First-principles data

Task: estimate the DFT (r2SCAN) result for PaK3O4 (P2/c).
Answer: m_e* 11.00 m_0